Calculations on the (10-11) surface of ReBe2 (space group P63/mmc) (ending in ReBe over Be and, on the other side, ending in Re over 2 Be) with DFT (r2SCAN) yield an average surface energy of 3.41 J/m² and an average isotropic surface stress (positive = tensile) of 1.7 N/m.